Simulation summary

## C5H4ClNO2 (P21/c, No. 14)
DFT-HSE06 results
computed energy gap: 3.71 eV